First-principles data

r2SCAN + SOC run on CrRh5P (space group P4/mmm) finished: magnetocrystalline anisotropy (MCA) = 0.10 meV per magnetic atom